Computed values

Q: What does r2SCAN+rVV10 give for intermetallic La₄FeBi₂ (I4/mmm)?
A: The bulk modulus under hydrostatic loading is 54.6 GPa.

Task: estimate the r2SCAN+rVV10 result for In₂Ag₂GeSe₆ (Cc).
Answer: bulk modulus under hydrostatic loading 34.6 GPa